crystal	symmetry	system	method	remark	result
Ru3Co5	Cmm2, no. 35	neutral cobalt vacancy defect (Vac_Co) (next to 8 Co and 4 Ru), 32-atom supercell	DFT-PBEsol	-	density of states within about 0.4 eV of the Fermi level 1.341 states/eV per atom; spin polarisation near the Fermi level 1.38 %; net spin moment of the cell 18.98 μB; largest spin moment on one atom 1.204 μB
Ti3InN2	P63/mmc, no. 194	neutral hydrogen in an interstitial position (H_i), 48-atom supercell	r2SCAN+D3(BJ)+SOC	-	density of states within about 0.4 eV of the Fermi level 0.477 states/eV per atom
Hf3TiN4	P4/mmm	C substituting for N (next to 2 Hf and 4 Ti), 1 in 16	DFT-PBEsol	-	density of states within about 0.4 eV of the Fermi level 0.330 states/eV per atom
MoGeO2	C2/m, no. 12	-	DFT (LDA)	doubtful	density of states within about 0.4 eV of the Fermi level 0.408 states/eV per atom
NbSn4S6Se4	P3m1, no. 156	-	DFT (r2SCAN)	-	density of states within about 0.4 eV of the Fermi level 0.172 states/eV per atom
BaIr2In9	P6/mmm	Ru substituting for Ir, 1 in 4	BLYP	-	density of states within about 0.4 eV of the Fermi level 0.271 states/eV per atom
MoFe3B4	Cm, no. 8	-	DFT (r2SCAN)	-	density of states within about 0.4 eV of the Fermi level 0.467 states/eV per atom; spin polarisation near the Fermi level -38.87 %; largest spin moment on one atom 2.504 μB; energy relative to the Pm order 31.41 meV/atom
PdSe	P42/m, no. 84	iron replacing palladium (Fe_Pd) (site 2 of 3), 1 of 16 replaced	DFT (r2SCAN)	-	density of states within about 0.4 eV of the Fermi level 0.254 states/eV per atom; spin polarisation near the Fermi level -38.76 %; net spin moment of the cell 2.495 μB; largest spin moment on one atom 2.703 μB
W2MoSiC4	P3m1	Ge substituting for C (next to 3 Mo and 1 W), 1 in 16	hybrid DFT (HSE06)	-	density of states within about 0.4 eV of the Fermi level 0.330 states/eV per atom
NaBa2Ta3O9	P-3m1	neutral Ta vacancy (site 1 of 2), 30-atom cell	hybrid DFT (HSE06)	-	density of states within about 0.4 eV of the Fermi level 0.330 states/eV per atom
PuAl2	Cmmm, no. 65	-	PBEsol+SOC	-	density of states within about 0.4 eV of the Fermi level 1.268 states/eV per atom; largest spin moment on one atom 4.321 μB; largest orbital moment on one atom, in size 2.056 μB
MgHf2In3	P2/m, no. 10	-	hybrid DFT (HSE06)	-	density of states within about 0.4 eV of the Fermi level 0.312 states/eV per atom
In2Ga5N6Sb	R3m, no. 160	-	DFT (r2SCAN)	-	density of states within about 0.4 eV of the Fermi level 0.097 states/eV per atom
Ni2ZnAl2	P-3m1	-	DFT-PBEsol	-	density of states within about 0.4 eV of the Fermi level 0.428 states/eV per atom
Ba2Au3Zn4Al	P-4m2, no. 115	neutral zinc vacancy defect (Vac_Zn) (site 2 of 3), 40-atom supercell	DFT (r2SCAN)	-	density of states within about 0.4 eV of the Fermi level 0.468 states/eV per atom
In3Sb2Te	P63/mmc, no. 194	with the lattice vectors of Sc3Sb2Te	DFT (r2SCAN)	-	density of states within about 0.4 eV of the Fermi level 0.367 states/eV per atom
MgAgZn2Se4	Ama2, no. 40	-	hybrid DFT (HSE06)	-	density of states within about 0.4 eV of the Fermi level 0.332 states/eV per atom
ScCr2Pd9	P4/mmm	-	DFT-PBEsol	not the ground state	density of states within about 0.4 eV of the Fermi level 1.046 states/eV per atom; spin polarisation near the Fermi level 42.65 %; largest spin moment on one atom 2.803 μB
Zr6CoAs2	P31m, no. 157	neutral native cobalt interstitial (Co_i), 27-atom supercell	DFT (r2SCAN)	-	density of states within about 0.4 eV of the Fermi level 0.750 states/eV per atom
MnFe3Pt4Ni8	Pmm2	-	DFT-PBEsol	-	density of states within about 0.4 eV of the Fermi level 0.894 states/eV per atom; spin polarisation near the Fermi level -35.47 %; largest spin moment on one atom 3.358 μB
HfWSi	Pnma	-	rev-vdW-DF2	-	density of states within about 0.4 eV of the Fermi level 0.398 states/eV per atom
MgLaZn2In	F222, no. 22	-	hybrid DFT (HSE06)	-	density of states within about 0.4 eV of the Fermi level 0.474 states/eV per atom
NbW4CN4	P3m1	O substituting for N (site 2 of 4), 1 in 16	HSEsol	-	density of states within about 0.4 eV of the Fermi level 0.231 states/eV per atom
Co3PdPtNi3	Fmmm, no. 69	-	MVS	-	density of states within about 0.4 eV of the Fermi level 1.118 states/eV per atom; spin polarisation near the Fermi level -78.68 %; largest spin moment on one atom 2.103 μB
Zr4RuGa	P4/mcc, no. 124	-	DFT (r2SCAN)	-	density of states within about 0.4 eV of the Fermi level 1.105 states/eV per atom
Sc2MnAgC	P4/mmm	+0.5% uniaxial strain along [001]	DFT-PBEsol	-	density of states within about 0.4 eV of the Fermi level 0.721 states/eV per atom; highest zone-centre vibration of the computed cell 734.2 cm⁻¹; largest spin moment on one atom 2.124 μB; energy relative to the unstrained cell 0.213 meV/atom; uniaxial stress, positive in tension 1.173 GPa
Sc5PtAu4	P4/mmm, no. 123	-	r2SCAN+SOC	-	density of states within about 0.4 eV of the Fermi level 0.701 states/eV per atom
filled beta-Mn-type Mo3Ni2N	-	neutral nitrogen vacancy defect (Vac_N), 24-atom supercell	DFT-PBEsol	-	density of states within about 0.4 eV of the Fermi level 0.771 states/eV per atom
CaAgBr4	I4/mcm, no. 140	-	DFT-PBEsol	-	density of states within about 0.4 eV of the Fermi level 0.335 states/eV per atom
NaPdTl2F6	I4/mmm, no. 139	-	HSE12s	-	density of states within about 0.4 eV of the Fermi level 0.274 states/eV per atom
tau4-FeAl3Si2	Pbcn, no. 60	germanium replacing aluminum (Ge_Al) (10-fold site), 1 of 12 replaced	r2SCAN+rVV10	doubtful	density of states within about 0.4 eV of the Fermi level 0.244 states/eV per atom
ZrNi3Ge2	P63/mmc, no. 194	-	DFT (r2SCAN)	-	density of states within about 0.4 eV of the Fermi level 0.599 states/eV per atom